Calculated properties

When NaI3O8 in P-4 (at 300 K) is calculated with r²SCAN, the κL is 0.86 W/(m K), the phonon thermal conductivity of the isotopically pure crystal is 0.87 W/(m K), the κL at 100 nm grain size is 0.80 W/(m K), the thermal diffusivity due to phonons is 0.42 mm²/s, the isochoric heat capacity per unit volume is 2.04 MJ/(m³ K) and the heat-capacity-weighted phonon–phonon linewidth in per cent of frequency is 4.5.
When orthorhombic InTmBa2Se5 in Cmc2_1 (at 600 K) is calculated with r2SCAN+rVV10, the grain-interior phonon thermal conductivity parallel to a at 100 nm grain size is 1.3 W/(m K), the κL ∥ b (within one 100 nm grain) is 0.46 W/(m K) and the lattice thermal conductivity κL of an individual 100 nm crystallite along the c axis is 0.59 W/(m K).
We ran r²SCAN on orthorhombic Al5Cu2Y in Immm and found that its ħω_p is 4.78 eV, its rms Fermi velocity ⟨v_F²⟩^(1/2) is 7.47 ×10⁵ m/s, its ρλ is 17.0 ×10⁻¹⁶ Ω m², its ωp,min is 4.26 eV, its largest principal plasma frequency is 5.33 eV and its ρ × λ (best axis) is 14.1 ×10⁻¹⁶ Ω m².
When monoclinic In3Ag5Mg2 in C2/m is calculated with r²SCAN, the Vzz at the Mg nucleus is -0.63 ×10²¹ V/m², the quadrupole asymmetry parameter for magnesium is 0.42, the absolute value of eQV_zz/h at the magnesium nucleus is 3.03 MHz and the frequency of the uppermost Mg NQR line is 0.879 MHz.
When the (100) surface of spinel zinc gallate is calculated with r²SCAN (remark: may be polar), the surface energy σ is 1.9 J/m^2.
When MoNi3P2 in Pmc21 is calculated with r²SCAN, the 4d-projected electron count per Mo site in the occupied bands is 5.6, the occupied Mo 4d band center relative to the Fermi level is -3.19 eV, the 3d-projected electron count per Ni site in the occupied bands is 8.8, the occupied Ni 3d band center relative to the Fermi level is -2.47 eV, the 3p-projected electron count per P site in the occupied bands is 3.7 and the occupied P 3p band center relative to the Fermi level is -5.82 eV.
When orthorhombic CaGaO4B in Ccc2 is calculated with r2SCAN with HSE06 band edges (remark: only lower bounds), the Fermi-level limit for hole doping measured upward from the top of the valence band is 1.23 eV and the n-type pinning energy below the conduction band minimum is 0.41 eV.
When monoclinic HgAg2GeTeS3 in Cm is calculated with HSE, the valence band complexity factor Nv*K* from HSE06 is 3.1, the mh* in the lightest direction (HSE06) is 0.35 m0, the largest principal hole effective mass (HSE06) is 3.97 m0, the minimum vertical separation between the two highest valence bands near the VBM (HSE06) is 0.39 eV, the assured HSE06 complexity factor for holes is 3.1 and the assured hole DOS mass mdh calculated with the HSE06 hybrid functional is 1.65 m0.
When monoclinic Pb4O2SBr2 in C2/m is calculated with r2SCAN+rVV10, the average Bader charge of Pb is 1.23 e, the average Bader charge of O is -1.24 e, the average Bader charge of S is -1.07 e and the average Bader charge of Br is -0.68 e.
When the InAsP (P content 93.75%)/Cd0.875Mg0.125S0.8125Te0.1875 heterojunction on MgSe(110) is calculated with HSE06 with spin–orbit coupling (remark: this method failed a lab check: barrier for electrons), the electron barrier from InAs0.0625P0.9375 into Cd0.875Mg0.125S0.8125Te0.1875 is -0.016 eV.
When ternary skutterudite Ge3Ir2Se3 in R-3 is calculated with r²SCAN, the shear modulus of elasticity is 76.9 GPa, the Young's modulus E is 190 GPa, the ν is 0.24, the density ρ is 8.73 g/cc, the bulk modulus (K) is 120 GPa and the elastic anisotropy index Aᵁ is 0.05. In experiments on IrGe1.5Se1.5 (alloy, skutterudite-type, ordered anions, R-3), the density is 8.89 g/cm³ (298 K, X-ray density).
When orthorhombic InAg3Ba3 in Cmcm is calculated with r²SCAN, the C11 is 45.0 GPa, the C12 is 23.7 GPa, the C13 is 29.6 GPa, the C22 is 46.7 GPa, the C23 is 19.3 GPa and the C33 is 38.6 GPa.
When triclinic AlGa2PSb2 in P1 is calculated with r²SCAN, the theoretical largest Eg near the Fermi energy is 0.589 eV and the theoretical gap between the highest occupied and lowest unoccupied levels is 0.589 eV.
When tetragonal Ru2Ge3 in P-4c2 (+3% biaxial strain in the (001) plane, other dimensions held) is calculated with r²SCAN, the avg. NN distance rNN is 2.462 Å, the min. Ru–1NN distance is 2.436 Å and the maximum distance from Ru to its first-shell neighbors is 2.745 Å.
When rhombohedral Ba3Nb2O8(0001) with a monoclinic As2Te3(100) overlayer is calculated with r2SCAN+rVV10, the work of separation W_sep is 0.29 J/m^2, the minimum interfacial distance is 2.58 Å and the interface dipole (ID) is 1.15 eV.
We ran r²SCAN on rhombohedral Co3Fe2 in R-3m and found that its saturation magnetization is 2.34 T and its spin polarization at EF is -48 %.